First-principles data

| formula | space group | method | result |
|---|---|---|---|
| Y2Pd5Sn2 | P4/mmm | r2SCAN | unit cell volume (9 atoms) 177.4 Å³ |
| HfSi3O8 | P3m1 | MACE-MPA-0 (machine-learned potential) | unit cell volume (Z = 1) 240.4 Å³ |
| Hf$_5$N$_4$ | No. 166 | PBEsol | unit cell volume (hexagonal axes) 340.9 Å³; number of atoms in the cell 27 |
| ordered Ta$_{0.5}$Nb$_{0.5}$Al$_3$ | No. 123 | BEEF-vdW | unit-cell volume (8 atoms) 135.3 Å³ |
| PtNb | No. 123 | r2SCAN | unit cell volume (2 atoms) 32.30 Å³ |
| Zn$_5$PdMg$_6$ | No. 10 | r2SCAN | cell volume (12 atoms) 203.6 Å³; volume per atom 16.97 Å³ |
| Bi$_3$Ni | No. 62 | r²SCAN+rVV10 | volume of the unit cell (Z = 4) 417.8 Å³; volume per atom 26.11 Å³ |
| NbLuO$_4$ | No. 141 | HSE06 | volume of the unit cell 339.3 Å³; number of formula units Z 4 |
| AuK$_4$O | No. 63 | optB86b-vdW | conventional cell volume (24 atoms) 839.0 Å³; volume per atom 34.96 Å³ |
| La$_2$AgKSe$_4$ | No. 74 | r2SCAN | cell volume V 945.3 Å³; number of atoms in the cell 32 |
| Sr$_2$SeTe | No. 160 | SG4 | unit cell volume (hexagonal axes) 397.6 Å³; number of formula units Z 3 |
| RuMoSi | No. 216 | PBEsol | cell volume V (Z = 4) 190.4 Å³ |
| InTe | No. 194 | LDA | unit cell volume 273.8 Å³; number of formula units Z 4; volume per atom 34.22 Å³ |
| IrTlS$_2$ | No. 166 | r²SCAN+rVV10 | volume of the conventional unit cell (hexagonal axes) 242.2 Å³; number of formula units Z 3 |
| Mg$_2$GeSiP$_4$ | No. 82 | PBEsol+U | volume of the conventional unit cell 340.9 Å³; number of formula units Z 2 |
| Ga$_3$CoY$_4$ | No. 25 | r2SCAN | unit cell volume 185.1 Å³; number of atoms in the cell 8 |
| BiTlCs$_2$Cl$_6$ | No. 225 | revM06 | unit cell volume (Z = 4) 1494 Å³ |
| CuPdLa$_2$ | No. 123 | MS-PBEl | unit cell volume (Z = 1) 97.36 Å³ |
| SnGaAg$_2$Sr | No. 44 | LDA | unit cell volume (10 atoms) 220.1 Å³; volume per atom 22.01 Å³ |
| BiLa$_3$O$_3$ | No. 12 | r2SCAN | cell volume V (Z = 4) 629.3 Å³ |
| LiCu$_2$Au | No. 119 | HSE06 | volume of the unit cell 108.7 Å³; number of atoms in the cell 8; volume per atom 13.58 Å³ |
| In$_3$AsSb$_2$ | No. 186 | PBEsol | volume of the unit cell 389.4 Å³; number of atoms in the cell 12 |
| BaCaTa2O6 | Fm-3m | MACE-MPA-0 (machine-learned potential) | unit cell volume (40 atoms) 541.8 Å³ |
| Cd4OTe3 | P3m1 | r2SCAN | conventional cell volume 241.8 Å³; number of formula units Z 1 |
| ordered Hf$_{0.5}$Zr$_{0.5}$PtGa$_2$ | No. 38 | HSE06 | unit cell volume (16 atoms) 267.4 Å³ |
| Ga$_2$SrS$_4$ | No. 70 | HSEsol | volume of the conventional unit cell (Z = 32) 5134 Å³ |
| GeSi$_2$ | No. 141 | r2SCAN | volume of the conventional unit cell 250.5 Å³; number of formula units Z 4 |
| ZnCaCd$_2$Mg$_2$O$_6$ | No. 8 | PBEsol | volume of the conventional unit cell 336.1 Å³; number of formula units Z 2 |
| SnW$_3$V$_2$ | No. 65 | r2SCAN | cell volume 188.0 Å³; number of formula units Z 2 |
| AlMo$_2$Nb | No. 40 | r2SCAN | unit cell volume (Z = 4) 253.6 Å³ |
| CsAcS2 | R3m | PBEsol | unit cell volume (hexagonal axes, 12 atoms) 406.0 Å³ |
| Fe2Co2Ni2GaAl | P-4m2 | r2SCAN | unit-cell volume (8 atoms) 93.84 Å³; volume per atom 11.73 Å³ |